Computed values

## Ca2Fe2Pb2C (space group C2/m)
PET-OMat-S (machine-learned potential) results
unit cell volume (14 atoms): 293.1 Å³

## LaBiGa₂O₆ (space group P4/mmm)
SevenNet-0 (machine-learned potential) results
unit cell volume: 119.6 Å³
number of formula units Z: 1

## Zn₂CdInGa₂ (space group P4mm)
r²SCAN+D3(BJ)-ATM results
unit cell volume (Z = 1): 112.5 Å³

## Pb₂CdF₆ (space group I4/mmm)
r²SCAN+rVV10 results
unit cell volume: 269.1 Å³
number of formula units Z: 2

## IrNiCu₂Ag₃ (space group Cm)
hybrid DFT (HSE06) results
unit cell volume (14 atoms): 202.1 Å³

## AlAsO₄ (space group Cmmm)
r²SCAN+rVV10 results
unit cell volume (Z = 2): 106.7 Å³
volume per atom: 8.890 Å³

## TiBi₂RuO₆ (space group R3)
MACE-MPA-0 (machine-learned potential) results
unit cell volume (hexagonal axes): 384.8 Å³
number of atoms in the cell: 30

## In₈PAs₅Sb₂ (space group R3m)
DFT (r2SCAN) results
unit cell volume (hexagonal axes): 1430 Å³
number of atoms in the cell: 48
volume per atom: 29.78 Å³

## NaAu₂Tl (space group Cmcm)
DFT (r2SCAN) results
unit cell volume (16 atoms): 360.0 Å³

## DyMnSi (space group Pnma)
DFT (r2SCAN) results
unit cell volume: 227.6 Å³
number of atoms in the cell: 12

## CoNi₂Zn (space group P4/mmm)
WC results
unit cell volume: 43.85 Å³
number of formula units Z: 1

## Pt₂Fe₇ (space group P-31m)
DFT-PBEsol results
remark: doubtful: the cells may be in different spin or electronic states, so their differences needn't come from the stated change
unit cell volume (Z = 1): 112.4 Å³

## ThAg₂As₂ (space group P-3m1)
hybrid DFT (HSE06) results
unit cell volume: 114.1 Å³
number of formula units Z: 1

## BaAlGeH (space group P3m1)
RPBE results
unit cell volume: 90.50 Å³
number of atoms in the cell: 4

## AgI (space group Fm-3m)
r²SCAN+D3(BJ) results
unit cell volume (Z = 4): 223.9 Å³

## Ti3N2O3 (space group Cmcm)
MACE-MPA-0 (machine-learned potential) results
unit cell volume: 376.3 Å³
number of formula units Z: 4
volume per atom: 11.76 Å³